First-principles data

AuB6N4 [P-3]
functional: r2SCAN
total spin moment: 0.00 μB/formula unit

Ta₄Ag₂O₁₁ [R-3c]
functional: r2SCAN
total spin moment: 0.00 μB/formula unit

Fe2TaNbO8 [Imm2]
functional: PBEsol
remark: not the ground state
total spin moment: 10.00 μB/formula unit

PaLaBa₂O₆ [Fm-3m]
functional: r2SCAN
total spin moment: 0.00 μB/formula unit

NaCrAs [P4/nmm]
functional: r2SCAN+rVV10
total spin moment: 0.00 μB/formula unit

InNi₃ [Pm-3m]
functional: PBEsol
total spin moment: 0.70 μB/formula unit

La₁₆NaKGe₈Te₉ [P3m1]
functional: r2SCAN
total spin moment: 0.00 μB/formula unit

Ni₉MnGe₂ [P4/mmm]
functional: r2SCAN
total spin moment: 6.94 μB/formula unit

CoAg₂Sr₂O₂Se₂ [I4/mmm]
functional: r2SCAN
remark: another spin order may be lower
total spin moment: 2.51 μB/formula unit

spinel MgDy₂Se₄
functional: r2SCAN
remark: 4f moments left out
total spin moment: 0.00 μB/formula unit

Li4ScAl [P4/nmm]
functional: r2SCAN
total spin moment: 0.00 μB/formula unit

Co₂Mg₃Gd₄ [P2/m]
functional: r2SCAN
total spin moment: 29.05 μB/formula unit

Li11Ir7Pt4Ga22 [C2/m]
functional: r2SCAN
total spin moment: 0.00 μB/formula unit

Zn₃TeO₄F₄ [P2/c]
functional: r2SCAN+rVV10
total spin moment: 0.00 μB/formula unit

FeCaOS [P2₁]
functional: r2SCAN+rVV10
total spin moment: 0.00 μB/formula unit

MnPt5 [Cmmm]
functional: LDA
total spin moment: 4.32 μB/formula unit